Q: What does r2SCAN+rVV10 give for monoclinic KZn2Cl5 (P2_1/m, monoclinic)?
A: The effective mass m_n* for electrons 9° away from [10−1] is 0.43 m0, the effective electron mass in the b direction is 0.45 m0 and the effective mass m_n* for electrons 18° away from [101] is 0.52 m0.

Q: What does r²SCAN give for monoclinic SrAg2GeSe2S2 (C2, monoclinic) (remark: signs depend on the cell's orientation)?
A: The piezoelectric modulus e34 is 0.23 C/m2 and the piezoelectric modulus e36 is -0.02 C/m2.

Q: What does r²SCAN give for Ag2HgSiS4 (I-42m)?
A: The 298 K rms displacement ⟨u_c²⟩^(1/2) of silver atoms is 0.172 Å, the 298 K rms displacement ⟨u_⊥c²⟩^(1/2) of silver atoms is 0.213 Å, the 298 K rms displacement ⟨u_c²⟩^(1/2) of mercury atoms is 0.204 Å, the 298 K rms displacement ⟨u_⊥c²⟩^(1/2) of mercury atoms is 0.162 Å, the 298 K rms displacement ⟨u_c²⟩^(1/2) of silicon atoms is 0.106 Å and the 298 K rms displacement ⟨u_⊥c²⟩^(1/2) of silicon atoms is 0.099 Å.

Task: estimate the SevenNet-l3i5 (machine-learned potential) result for tetragonal Ba2SrSn2O7 (I4/mmm, tetragonal).
Answer: lowest optical phonon frequency at Γ (imaginary shown as negative) 42.17 cm⁻¹

Task: estimate the r²SCAN result for Hf2AsN (R3m).
Answer: mean atomic volume 15 Å³ per atom

Task: estimate the GGA-PBEsol result for orthorhombic Cu2ZnSiS2Se2 (Fmm2, orthorhombic).
Answer: lowest optical phonon frequency at Γ (imaginary shown as negative) 68.77 cm⁻¹

Q: What does r²SCAN give for Sr3Pt4Ga4 (I-43m)?
A: The intraband plasma frequency is 2.37 eV, the square root of the mean-square Fermi velocity is 3.72 ×10⁵ m/s and the λ × ρ_0 is 36.9 ×10⁻¹⁶ Ω m².

Q: What does RPA+ on HSE06's orbitals give for interstitial tin diffusion in aluminum nitride (4+ charge state) (remark: r2SCAN's barrier changed by -0.40 eV from the smaller supercell to the larger, so it may not be converged in the cell's size; In r2SCAN a form with the displaced host atom further from the guest, or the host further rearranged, lies up to 0.5 eV below the lowest compact form; this method missed its lab check)?
A: The (0 0 1) in-plane migration barrier is 2.75 eV.